formula  space group  method  result
HfMn₄Al₈  I4/mmm, #139  BLYP  unit-cell volume 381.7 Å³; number of formula units Z 2
K₂Pb₂Ge₂O₇  P3̄, #147  hybrid DFT (HSE06)  unit cell volume (Z = 1) 234.4 Å³; volume per atom 18.03 Å³
LiCuS2  Pnnm  DFT-LDA  conventional cell volume (Z = 2) 120.2 Å³; volume per atom 15.02 Å³
MnPd₆Bi  P4/mmm, #123  DFT (r2SCAN)  conventional cell volume 128.8 Å³; number of atoms in the cell 8
Y₂BeO₄  Pnma, #62  DFT (r2SCAN)  cell volume V (Z = 4) 363.4 Å³
CoH10As4O16  P-1  r2SCAN+U+rVV10  cell volume (31 atoms) 316.8 Å³
Sc₂HfGa  P4/mmm, #123  DFT (PBEsol)  conventional cell volume 81.25 Å³; number of atoms in the cell 4
CuSiO3·H2O  R-3  optB86b-vdW  cell volume (hexagonal axes) 1447 Å³; number of atoms in the cell 144; volume per atom 10.05 Å³
Sr2TaN3  C2/c  r2SCAN+rVV10  volume of the conventional unit cell (Z = 8) 841.4 Å³
RbAuTe  Pmma  DFT (r2SCAN)  unit cell volume (6 atoms) 222.4 Å³
HfTaB₄  P6/mmm, #191  DFT (r2SCAN)  cell volume (6 atoms) 56.79 Å³
SrHN  I4mm, #107  DFT (r2SCAN)  cell volume V (Z = 2) 85.89 Å³